## orthorhombic ordered GaSn₀.₅Ge₀.₅S₃ in #43
r2SCAN+rVV10 shifted to the HSE06 gap results
refractive index along the a axis at 589 nm: 2.65
refractive index n along [010] at λ = 589 nm: 2.73
RI at 589 nm (along c): 2.61

## tetragonal BaAg₄Zn₂ in #139
DFT-r2SCAN results
imaginary part of the interband dielectric function at 0.5 eV: 99
imaginary part of the interband dielectric function at 0.75 eV: 52
imaginary part of the interband dielectric function at 1 eV: 31
imaginary part of the interband dielectric function at 1.25 eV: 25
imaginary part of the interband dielectric function at 1.5 eV: 24
imaginary part of the interband dielectric function at 2 eV: 21

## rhombohedral NaCeBe₂H₈ in #148
DFT-r2SCAN results
conduction-band effective mass: 49.00 m_0

## monoclinic CaWO₄ in #13, 600 K
DFT-r2SCAN results
lattice component of thermal conductivity (κl): 1.8 W/mK
isotopically pure κph: 1.8 W/mK
lattice thermal conductivity κL for 100 nm grains: 1.7 W/mK
lattice thermal diffusivity: 0.62 mm²/s
isochoric heat capacity per unit volume: 2.98 MJ/(m³ K)
specific-heat-weighted anharmonic phonon linewidth in percent of frequency: 7.0

## tetragonal ordered W₀.₅Mo₀.₅Pt in #123
DFT-r2SCAN results
density ρ: 18.26 g cm⁻³
mean distance to the closest neighbouring atom: 2.717 Å
cell parameter a: 2.717 Å
unit cell dimension c: 8.255 Å
average distance from the Pt site to its 12 nearest neighbors: 2.785 Å

## orthorhombic ordered Hf₀.₅Ti₀.₅Ge₂ in #38, (001) biaxial strain, ε = -2.4%
PET-OMat-S (machine-learned potential) results
lowest optical-branch frequency at the BZ center (negative for an imaginary mode): 89.02 1/cm

## triclinic C₁₀H₉N₃OS in #2
r2SCAN+rVV10 results
elastic stiffness C11: 29.7 GPa
elastic stiffness C12: 10.6 GPa
elastic stiffness C13: 9.4 GPa
elastic stiffness C22: 11.9 GPa
elastic stiffness C23: 5.9 GPa
elastic stiffness C33: 28.0 GPa

## trigonal CaBe₂As₂ in #164, 600 K
DFT-r2SCAN results
median phonon mean free path for heat conduction: 21 nm
median phonon group velocity (heat-carrying modes): 3.0 km/s
median relaxation time of heat-carrying phonons: 7.2 ps

## A15 Ti₃Ir, (1 1 0) facet, terminated by Ti over Ti and Ir
DFT-r2SCAN results
vacuum work function: 3.78 eV

## ZnSnSb2 in I-42d, +1.2% biaxial strain in the (001) plane
DFT-HSE06 results
calculated minimum vertical band gap: 0.335 eV
E(ε) − E(0): 1.919 meV per atom
mean in-plane stress (negative in compression): 0.872 GPa
expt.: unstrained ZnSnSb2 (chalcopyrite, I-42d): band gap 0.4 eV

## trigonal Rb₂TbYO₄ in #164, zirconium incorporated on the yttrium sublattice
r2SCAN with HSE06 band edges results
remark: further charges may be stable
zero-phonon line energy E_ZPL for capture of a hole by the defect with charge 0: 4.45 eV
relaxation energy E_rel (hole capture, initial charge 0): 1.06 eV
mean phonon energy ħω for hole capture at q = 0: 58 meV
lower bound on the electron–phonon coupling strength (Huang–Rhys S) for hole capture at defect charge 0: 18.3
classical activation energy for non-radiative capture of a hole by the defect with charge 0: 2.71 eV
photoluminescence peak energy for radiative recombination of a valence-band hole with the defect in charge state 0: 3.39 eV

## MnPt4Ni5 in P4/m, (110) surface, 8.4 Å film
DFT-HSE06 results
magnetic moment: 1.12 μ_B/atom

## monoclinic Bi₄Ti₃O₁₂ in #9
DFT-r2SCAN results
ε_inf: 6.25
ε0 − ε∞: 89.2
refractive index: 2.50
birefringence δ: 0.094
below-gap reflectance: 0.184
clamped-ion polarisability: 37.1 Å³ per formula unit
expt.: Bi4Ti3O12 (phase not stated): refractive index 2.6725 (at 589 nm)

## 2H-WS₂, (0001) biaxial strain, ε = -1%
PET-OMAD-S+D3(BJ) (machine-learned potential) results
E(ε) − E(0): 3.403 meV per atom
mean in-plane stress (negative in compression): -3.385 GPa

## monoclinic Tl₃NdS₃ in #11, neutral thallium vacancy defect
r2SCAN+rVV10 results
remark: 4f moments left out
total magnetic moment change ΔM upon vacancy formation: 0.00 μB

## tetragonal AgCu₂PS₄ in #82, (1 1 2) facet
DFT-r2SCAN results
surface energy per unit area: 0.35 J/m^2

## rhombohedral Ag₃VSeS₃ in #160, negative charge carriers (e⁻)
r2SCAN + SOC results
remark: The undoped crystal's own electrons and holes change the coefficient by 10 μV/K or more up to 10¹⁸ per cm³ at 600 K and up to 10²⁰ at 900 K, and the second set's often at heavier doping and lower temperature too. Those values, of which some even have their sign reversed, hang on the gap, and on giving electrons and holes the same relaxation time. r2SCAN usually makes a gap too narrow. HSE06 gives these bands a gap of 1.67 eV; The electrons are so heavy that they may hop rather than move in bands, which the calculation assumes
thermopower at 900 K for a doping level of 1e+18 cm⁻³: 422 uV/K
thermopower at 900 K for a doping level of 1e+19 cm⁻³: 156 uV/K
thermopower at 900 K for a doping level of 1e+20 cm⁻³: -437 uV/K
thermopower at 900 K for a doping level of 1e+21 cm⁻³: -268 uV/K

## Ca2Cu5Ga5 in Pmmm
DFT-r2SCAN results
average partial charge on calcium by Bader partitioning: 1.37 e
average partial charge on copper by Bader partitioning: -0.38 e
average partial charge on gallium by Bader partitioning: -0.17 e

## rhombohedral Li₂TlBiCl₆ in #148
r2SCAN+rVV10 results
energy above hull (E_hull): 42 meV per atom
atomization energy per atom: 3.17 eV atom⁻¹
density ρ: 3.75 g cm⁻³
formation energy per atom including spin-orbit coupling: -1.501 eV atom⁻¹

## rhombohedral CaAl₂As₂O₇ in #155
DFT-r2SCAN results
Pugh ratio (K/G): 2.54
longitudinal acoustic velocity: 5.81 km/s
S-wave velocity VS: 2.95 km/s
mean sound speed: 3.31 km/s
Debye temperature TD: 405 K
minimum lattice thermal conductivity: 1.1 W/mK

## orthorhombic CaPdP₂O₇ in #74, carbon incorporated on the oxygen sublattice, crystallographic position 16j, x/a = 0.22, y/b = 0.14, z/c = 0.44
r2SCAN with HSE06 band edges results
remark: further charges may be stable
no. of unpaired electrons for defect charge 0: 0.00
no. of unpaired electrons for defect charge -1: 1

## trigonal RbVSbI₆ in #149
DFT-HSE06 results
calculated band gap: 2.74 eV

## tetragonal ordered Cs₀.₂₅K₀.₂₅Rb₀.₅LiTe in #107
evGW@r2SCAN results
calculated minimum vertical band gap: 4.316 eV

## tetragonal RuRh₂Al₃ in #123
DFT-r2SCAN results
E_f: -1.05 eV atom⁻¹